r2SCAN run on cubic V₈C₇ (vanadium carbide) [P4₃32], at 300 K finished: phonon frequency below which 50% of the heat is carried for a grain size of 100 nm = 141 cm^-1, phonon frequency below which 90% of the heat is carried for a grain size of 100 nm = 234 cm^-1
r2SCAN run on trigonal PbBAsO₅ [P3₁], at 300 K finished: phonon frequency below which 90% of the heat is carried for a grain size of 100 nm = 641 cm^-1
r2SCAN+U run on SrFe3(PO4)3 [Imma], at 600 K finished: phonon frequency below which 50% of the heat is carried for a grain size of 100 nm = 72 cm^-1, phonon frequency below which 90% of the heat is carried for a grain size of 100 nm = 361 cm^-1
r2SCAN run on trigonal InAlTeO₆ [P3̄1c], at 300 K finished: phonon frequency below which 50% of the heat is carried for a grain size of 100 nm = 106 cm^-1, phonon frequency below which 90% of the heat is carried for a grain size of 100 nm = 282 cm^-1
r2SCAN+rVV10 run on RbMgScCl6 [P-31c], at 300 K finished: phonon frequency below which 50% of the heat is carried for a grain size of 100 nm = 36 cm^-1, phonon frequency below which 90% of the heat is carried for a grain size of 100 nm = 153 cm^-1
r2SCAN+U run on orthorhombic Mg₃FeSi₂O₈ [Pmc2₁], at 300 K finished: phonon frequency below which 50% of the heat is carried for a grain size of 100 nm = 111 cm^-1, phonon frequency below which 90% of the heat is carried for a grain size of 100 nm = 235 cm^-1
r2SCAN+rVV10 run on Ba4O3 [P-43m], at 300 K finished: phonon frequency below which 50% of the heat is carried for a grain size of 100 nm = 48 cm^-1, phonon frequency below which 90% of the heat is carried for a grain size of 100 nm = 90 cm^-1
r2SCAN+rVV10 run on tetragonal SrCaS₂ (strontium calcium sulfide) [P4/nmm], at 300 K finished: phonon frequency below which 50% of the heat is carried for a grain size of 100 nm = 98 cm^-1, phonon frequency below which 90% of the heat is carried for a grain size of 100 nm = 164 cm^-1